Calculated properties

DFT-r2SCAN gives NbMnSb (space group P4/nmm, tetragonal) a Wulff-averaged surface energy of 0.91 J m⁻², an area fraction of the dominant facet family in the Wulff shape of 44 %, a flatness of the equilibrium crystal habit of 2.04, an equilibrium crystal shape (ECS) elongation of 1, a particle sphericity from the Wulff construction of 0.85 and a nanoparticle formation energy (size 5 nm) of -0.091 eV atom⁻¹. r²SCAN+rVV10 predicts that Ta3In (space group P4/nmm) has a Wulff-averaged surface energy of 1.16 J m⁻², an area fraction of the dominant facet family in the Wulff shape of 65 %, a flatness of the equilibrium crystal habit of 3.43, an equilibrium crystal shape (ECS) elongation of 1, a particle sphericity from the Wulff construction of 0.71 and a nanoparticle formation energy (size 5 nm) of 0.317 eV atom⁻¹.